Calculated properties

1. MnNaRbCl₆ (space group P312): r²SCAN+U+rVV10 shifted to the HSE06 gap refractive index for 589 nm light polarised normal to the c axis 1.97, refractive index along the c axis at 589 nm 1.95
2. schreibersite (triiron phosphide): r²SCAN smallest supercell area lattice-matched to diamond(001) within 2% 82 Å², in-plane strain ε at the optimal simple epitaxial match with diamond(001) 18.7 %
3. Sc₂HoTl₃Se₆ (space group C2/m): HSE (remark: 4f levels left out) calculated band gap 1.24 eV
4. BiAuNb (space group I4/mmm): r²SCAN calculated E_gap with SO coupling 0.00 eV
5. Ag₆CaSr₂ (space group P6/mmm): r²SCAN visible light transmission (VLT) through a 10 nm film 41 %, hyperbolic bandwidth 0.00 eV, average interband ε₂ between 800 and 2500 nm 16
6. SnIn₂Te (110) surface (space group I4̄2d), In-terminated, with SnTe beneath: r²SCAN+rVV10 specific surface energy 0.48 J m⁻²
7. FeMg₇Si₄O₁₆ (space group P1̄), at 600 K: r²SCAN+U cubic anharmonic force as a percentage of the harmonic force at classical thermal displacements 20, four-phonon scattering as a percentage of all scattering of heat-carrying phonons 9, percentage of lattice thermal conductivity from wave-like tunnelling 21
8. MgHgSe2 (space group I-42d): HSE n-type Fermi surface complexity factor Nv*K* from HSE06 0.9, minimum eigenvalue of the electron effective mass tensor at the HSE06 level 0.15 m0, HSE06 electron effective mass along the heaviest direction 0.16 m0, smallest HSE06-calculated vertical energy difference between the electron band and the next band near the CB edge 2.12 eV, assured Nv*K* for electrons (HSE06) 0.9, assured electron density-of-states effective mass (HSE06) 0.15 m0
9. KSb3S5 (space group P21/c): r²SCAN+rVV10 density 3.95 g/cc, energy relative to the most stable decomposition products 6 meV per atom, cohesion energy 3.31 eV per atom
10. PdBi₂O₄ (space group P4/ncc): HSE06 + SOC S_undoped(900 K) -53 uV/K
11. SnGaNi₂La (space group P4/nmm): r²SCAN ε2 at 0.5 eV excluding the intraband (Drude) term 67, ε2 at 0.75 eV excluding the intraband (Drude) term 31, ε2 at 1 eV excluding the intraband (Drude) term 22, ε2 at 1.25 eV excluding the intraband (Drude) term 17, ε2 at 1.5 eV excluding the intraband (Drude) term 18, ε2 at 2 eV excluding the intraband (Drude) term 12
12. GaNiSc₄ (space group C2/c): r²SCAN 3d-projected local density of states at the Fermi level per eV per scandium atom 0.94, 3d-projected local density of states at the Fermi level per eV per nickel atom 0.30, 4s-projected local density of states at the Fermi level per eV per gallium atom 0.028, 4p-projected local density of states at the Fermi level per eV per gallium atom 0.34
13. Ga₃Ru₂NiSc₃ (space group P6̄2m): r²SCAN ε2 at 0.5 eV excluding the intraband (Drude) term 84, ε2 at 0.75 eV excluding the intraband (Drude) term 72, ε2 at 1 eV excluding the intraband (Drude) term 47, ε2 at 1.25 eV excluding the intraband (Drude) term 27, ε2 at 1.5 eV excluding the intraband (Drude) term 19, ε2 at 2 eV excluding the intraband (Drude) term 18
14. Y2CoCu3Ga4 (space group P-4m2): r²SCAN 4d-projected local density of states at the Fermi level per eV per yttrium atom 0.68, 3d-projected local density of states at the Fermi level per eV per cobalt atom 0.53, 3d-projected local density of states at the Fermi level per eV per copper atom 0.096, 4s-projected local density of states at the Fermi level per eV per gallium atom 0.030, 4p-projected local density of states at the Fermi level per eV per gallium atom 0.34
15. Al₄PtIrSr₂ (space group Amm2): r²SCAN E_f -0.81 eV per atom
16. WN(0001) on top of Sb₂Te₃(0001), fit 2: r²SCAN+rVV10 (remark: this method failed a lab check: work of separation) work of separation (WoS) 1.80 J m⁻²
17. LaNi6As4 (space group P-6m2): r²SCAN Bader partial charge averaged over La sites 1.47 e, Bader partial charge averaged over Ni sites 0.08 e, Bader partial charge averaged over As sites -0.48 e
18. Cu₄SiP₈ (space group I4₁/a), V_{P}, site 16f at 0.15 0.48 0.1: r²SCAN with HSE06 band edges (remark: further charges may be stable) PL FWHM (300 K, hole capture, initial charge -2) 0.25 eV
19. Fe₂CrCSn (space group P4/mmm), -1% biaxial strain in the (001) plane: GGA-PBEsol length of lattice vector a 3.796 angstrom, lattice parameter c 3.890 angstrom, density 8.719 g/cc, average nearest-neighbor distance 2.065 angstrom, shortest Cr–neighbor distance in the first coordination shell 1.945 angstrom, longest center-to-vertex distance in the Cr coordination polyhedron 1.945 angstrom
20. PdCo (space group Pmma), +1.5% biaxial strain in the (001) plane: PBEsol+DMFT largest persistent d-electron local moment in the paramagnet 1.720 μ_B, largest instantaneous d-shell magnetic moment 1.926 μ_B
21. NbK₃S₄ (space group Pnma): r²SCAN+rVV10 nearest-neighbour bond length d(Nb–S) 2.27 angstrom, nearest-neighbour bond length d(K–S) 3.10 angstrom
22. thallium bismuth disulfide (space group R3̄m): r²SCAN + SOC (remark: The undoped crystal's own electrons and holes change the coefficient by 10 μV/K or more up to 10¹⁸ per cm³ at 300 K, up to 10¹⁹ at 600 K and up to 10¹⁹ at 900 K, and the second set's often at heavier doping and lower temperature too. Those values, of which some even have their sign reversed, hang on the gap, and on giving electrons and holes the same relaxation time. r2SCAN usually makes a gap too narrow. HSE06 gives these bands a gap of 0.27 eV) Seebeck coefficient at zero doping and 300 K with 1/τ(E) ∝ DOS(E) -43 uV/K, Seebeck coefficient at zero doping and 600 K with 1/τ(E) ∝ DOS(E) -35 uV/K, Seebeck coefficient at zero doping and 900 K with 1/τ(E) ∝ DOS(E) -35 uV/K
23. Ga₄Ir₂La₃ (space group C2/m): r²SCAN atomic volume 22.4 Å³ per atom
24. TaNi₂ deposited on GaP(100): r²SCAN interface energy 0.87 J m⁻²
25. Pt₄NiLa₂Sb₃ (space group P4̄m2): r²SCAN net spin moment 0.08 μB per atom
26. Mg₃Si₄H₄Br₆ (space group P3̄m1): r²SCAN+rVV10 calculated band gap 2.38 eV
27. ordered Sc₀.₅Al₀.₅N (space group Pmmn), +3% uniaxial strain along [100]: rSCAN energy difference ΔE with respect to the unstrained lattice 12.56 meV per atom, uniaxial stress (tension positive) 13.34 GPa
28. amorphous Ni₀.₅Al₀.₂₉B₀.₁₂Si₀.₀₉ alloy: r²SCAN (remark: a learned potential made the glass; some cells are partly ordered) density 6.03 g/cc
29. HgCaCl₂ (space group R3̄m), +2.25% shear strain between [0001] and [11-20]: GGA-PBEsol lowest zone-centre optic mode frequency (negative when imaginary) 12.16 1/cm, mean clamped-ion dielectric constant 3.321, directionally averaged long-wavelength refractive index 1.822
30. sodium triniobate (space group P2₁/c): HSE calculated band gap 4.73 eV
31. AgK₅O₂S (space group P4/mmm), V_{S}: r²SCAN+rVV10 with HSE06 band edges (remark: further charges may be stable) ZPL (e⁻ capture at q = +2) 1.72 eV, relaxation energy E_rel (electron capture, initial charge +2) 0.61 eV, ⟨ħω⟩ (e⁻ capture, initial q = +2) 19 meV, HR factor S, lower limit (e⁻ capture, charge state +2) 31.9, classical barrier for nonradiative electron capture in the +2 charge state 0.50 eV, emission maximum assuming radiative electron capture by a center of charge +2 1.10 eV
32. ZnRh₃La₂ (space group P6₃/mmc): v2-sregTM electronic DOS in a window of about ±0.4 eV centered on the Fermi energy 0.597 states/eV per atom